Simulation summary

| Formula | Symmetry | Method | Remark | Result |
|---|---|---|---|---|
| hexagonal Ni2BiTe | P-6m2, no. 187 | DFT-r2SCAN | - | net magnetic moment 0.00 μB per formula unit |
| orthorhombic MnCoPdCu | Pmm2, no. 25 | DFT-PBE | another spin order may be lower | magnetic moment 5.82 μB/formula unit |
| orthorhombic Gd2RhAu | Amm2, no. 38 | DFT-r2SCAN | - | magnetic moment 14.78 μB/formula unit |
| monoclinic Mg25SnSe27 | Cm, no. 8 | r²SCAN+rVV10 | - | net magnetic moment 0.00 μB per formula unit |
| cubic Cu2NiSn | F-43m, no. 216 | DFT-HSE06 | - | magnetic moment 0.00 μB/formula unit |
| GeCl | R-3m | DFT-HSE06 | - | total spin moment 0.00 μB/formula unit |
| trigonal BaLa8CoSi6O26 | P3, no. 143 | DFT-r2SCAN | the magnetic order is undecided | total magnetic moment per formula unit 3.00 μ_B |
| LiCuGe | P4/nmm | r²SCAN+rVV10 | - | magnetic moment 0.00 μB/formula unit |
| monoclinic PrGaSe2 | Pm, no. 6 | HISS | another spin order may be lower | M_tot 2.0 μB per formula unit |
| tetragonal Rb8Mn4F19 | P4mm, no. 99 | r²SCAN+U | - | M_tot 7.00 μB per formula unit |
| orthorhombic GdScAlN3 | Imm2, no. 44 | DFT (LDA) | another spin order may be lower | total magnetic moment 7.00 μB per formula unit |
| orthorhombic FeNi2 | Fmmm, no. 69 | DFT-PBE | another spin order may be lower | total spin moment per formula unit 3.86 μB |
| inverse Heusler Fe2CoGa | - | vdW-DF2 | - | net moment per formula unit 5.41 μB |
| TaIrGe | F-43m | DFT-PBEsol | - | net moment 0.00 μB/formula unit |
| tetragonal Hf4AlP | I422, no. 97 | DFT-r2SCAN | - | net magnetic moment 0.00 μB/formula unit |
| trigonal MnS2 | P-3m1, no. 164 | DFT (LDA) | other calculations of this phase find no net moment | magnetic moment 2.13 μB/formula unit |
| monoclinic NpSbBr6 | C2, no. 5 | r²SCAN+rVV10 | - | total spin moment 0.00 μB per formula unit |
| Mg13Mn | C2/m | DFT-PBEsol | not the ground state | magnetic moment 2.96 μB per formula unit |
| orthorhombic Li2USe3 | Cmmm, no. 65 | DFT-r2SCAN | - | total spin moment 0.00 μB/formula unit |
| tetragonal FeSb2 | I4/mcm, no. 140 | HISS | - | net magnetic moment 2.91 μB per formula unit |
| tetragonal Be6RuO8 | P-42m, no. 111 | DFT-r2SCAN | - | total magnetic moment per formula unit 0.00 μB |
| hexagonal W2Co3Ru3 | P-6m2, no. 187 | DFT-r2SCAN | - | magnetic moment 0.00 μB/formula unit |
| Ca2InGaO5 | Ima2 | DFT-r2SCAN | - | magnetic moment 0.00 μB per formula unit |
| trigonal LiMnRh4Al6 | P-3m1, no. 164 | DFT-r2SCAN | - | magnetic moment 0.00 μB/formula unit |
| monoclinic BaPdAl2O5 | P2_1/c, no. 14 | DFT-r2SCAN | - | magnetic moment 0.00 μB/formula unit |
| KNa5H5F | Pmmn | r²SCAN+rVV10 | - | magnetic moment 0.00 μB per formula unit |
| orthorhombic perovskite CaRuO3 | - | DFT-PBE | - | total spin moment per formula unit 1.99 μB |
| orthorhombic Ca3Sc(BO3)3 | Ama2, no. 40 | DFT-r2SCAN | - | M_tot 0.00 μB per formula unit |
| monoclinic AgGe(NH3)I3 | Cc, no. 9 | DFT-HSE06 | - | magnetic moment 0.00 μB/formula unit |
| trigonal CrPtTe2 | P-3m1, no. 164 | DFT-PBE | another spin order may be lower | total spin moment 3.12 μB/formula unit |
| orthorhombic Cu5Fe | Cmmm, no. 65 | BLYP | another spin order may be lower | total magnetic moment 2.61 μB per formula unit |
| orthorhombic GaCrMo2O8 | Immm, no. 71 | DFT-HSE06 | - | magnetic moment 0.00 μB per formula unit |